Computed values

DFT-r2SCAN predicts that Nb5 S4 (No. 87) has a superconducting gap of 1.1 meV, a gap spread of 71 %, a London penetration depth of 86 nm, a coherence length of 40 nm, a Sommerfeld coefficient with phonon enhancement of 18 mJ/(K² mol of formula units) and a states of both spins at Fermi level of 0.49 per eV per atom.
PBEsol with spin–orbit coupling predicts that HfSn (P213) has a superconducting gap of 0.95 meV, a gap spread of 22 %, a London penetration depth of 93 nm, a coherence length of 31 nm, a Sommerfeld coefficient with phonon enhancement of 9.3 mJ/(K² mol of formula units) and a states of both spins at Fermi level of 0.93 per eV per atom.
DFT-r2SCAN predicts that Co1 Nb4 P1 (No. 124) has a superconducting gap of 0.41 meV, a gap spread of 27 %, a London penetration depth of 100 nm, a coherence length of 71 nm, a Sommerfeld coefficient with phonon enhancement of 16 mJ/(K² mol of formula units) and a states of both spins at Fermi level of 0.73 per eV per atom.
DFT-r2SCAN gives half-Heusler MgPtSb a superconducting gap of 0.032 meV, a London penetration depth of 37 nm, a coherence length of 4100 nm, a Sommerfeld coefficient with phonon enhancement of 4.0 mJ/(K² mol of formula units), a states of both spins at Fermi level of 0.40 per eV per atom and a plasma energy of 6.3 eV.
DFT-r2SCAN gives Ga3 Pd2 (No. 164) a superconducting gap of 0.065 meV, a London penetration depth of 43 nm, a coherence length of 1800 nm, a Sommerfeld coefficient with phonon enhancement of 4.9 mJ/(K² mol of formula units), a states of both spins at Fermi level of 0.29 per eV per atom and a plasma energy of 5.5 eV.
PBEsol with spin–orbit coupling gives Ca1 La1 Pt1 Zn1 (No. 38) a superconducting gap of 0.17 meV, a gap spread of 120 %, a London penetration depth of 82 nm, a coherence length of 290 nm, a Sommerfeld coefficient with phonon enhancement of 9.6 mJ/(K² mol of formula units) and a states of both spins at Fermi level of 0.65 per eV per atom.
DFT-r2SCAN gives C3 O1 Zr4 (No. 65) a superconducting gap of 0.096 meV, a London penetration depth of 48 nm, a coherence length of 1100 nm, a Sommerfeld coefficient with phonon enhancement of 5.9 mJ/(K² mol of formula units), a states of both spins at Fermi level of 0.22 per eV per atom and a plasma energy of 4.9 eV.
DFT-r2SCAN predicts that Cu2 Mg1 Y2 (No. 127) has a superconducting gap of 0.49 meV, a gap spread of 46 %, a London penetration depth of 63 nm, a coherence length of 88 nm, a Sommerfeld coefficient with phonon enhancement of 23 mJ/(K² mol of formula units) and a states of both spins at Fermi level of 1.12 per eV per atom.
DFT-r2SCAN predicts that Ag3 Sn1 (No. 139) has a superconducting gap of 0.043 meV, a London penetration depth of 33 nm, a coherence length of 3600 nm, a Sommerfeld coefficient with phonon enhancement of 4.4 mJ/(K² mol of formula units), a states of both spins at Fermi level of 0.32 per eV per atom and a plasma energy of 7.1 eV.
DFT-r2SCAN predicts that Ge2 Mo3 Si1 Ti3 (No. 189) has a superconducting gap of 2.6 meV, a gap spread of 39 %, a London penetration depth of 93 nm, a coherence length of 9.7 nm, a Sommerfeld coefficient with phonon enhancement of 38 mJ/(K² mol of formula units) and a states of both spins at Fermi level of 0.84 per eV per atom.
DFT-r2SCAN predicts that In1 N2 Zr3 (No. 194) has a superconducting gap of 1.0 meV, a gap spread of 63 %, a London penetration depth of 96 nm, a coherence length of 36 nm, a Sommerfeld coefficient with phonon enhancement of 12 mJ/(K² mol of formula units) and a states of both spins at Fermi level of 0.50 per eV per atom.
PBEsol with spin–orbit coupling gives Hf1 N1 Zr3 (No. 221) a superconducting gap of 0.16 meV, a gap spread of 56 %, a London penetration depth of 54 nm, a coherence length of 350 nm, a Sommerfeld coefficient with phonon enhancement of 15 mJ/(K² mol of formula units) and a states of both spins at Fermi level of 0.85 per eV per atom.